Within r²SCAN+U, beta-MnO2 in P42/mnm is found to have a phonon entropy Sph(50 K) of 0.6 J/(mol K), a phonon entropy Sph(100 K) of 5.1 J/(mol K), a phonon entropy Sph(200 K) of 21.6 J/(mol K), a phonon entropy Sph(298 K) of 39.3 J/(mol K), a phonon entropy Sph(600 K) of 81.6 J/(mol K) and a phonon entropy Sph(1000 K) of 117.3 J/(mol K). In the lab, it shows a standard entropy of 53.05 J/(mol K) (pyrolusite, β).
amorphous C80H20 at 2.310 g/cm³ was studied in r²SCAN+rVV10 (remark: a learned potential made the glass), where its S_vib at room temperature equals 0.557 k_B per atom and its ZPE equals 198 meV atom⁻¹.